DFT results

[r²SCAN, for the best-conducting or the mean polarisation] tetragonal Y5CSe4 (I4/m, No. 87): lowest plasmon energy (best-conducting or mean polarization) = 1.90 eV
[r²SCAN+rVV10, for the best-conducting or the mean polarisation] Cu3ZnPo4 (I-42m): lowest plasmon energy (best-conducting or mean polarization) = 2.20 eV